Simulation summary

Crystal  Symmetry  System  Method  Highest directional κL at room temperature (vdW-corrected r²SCAN+U) [W/(m K)]  Orientation-averaged κph at room temperature with all elements monoisotopic (Boltzmann transport, r2SCAN with a Hubbard U correction) [W/(m K)]  Relative weight of four-phonon processes in the scattering of heat-conducting phonons at room temperature (r2SCAN+U Boltzmann transport) [%]  Mean free path at which the normalized cumulative κph reaches 0.5 at room temperature in r²SCAN+U BTE calculations [nm]  κph,a (300 K, r2SCAN+U BTE) [W/(m K)]  Lattice thermal conductivity along the b axis at room temperature (BTE, r2SCAN+U) [W/(m K)]  expt.
alpha-V2O5  Pmmn  temperature: 300  r2SCAN+U+rVV10  10.9  7.05  12.0  15.6  6.49  10.89  thermal conductivity 4.4 W/(m K) (298 K)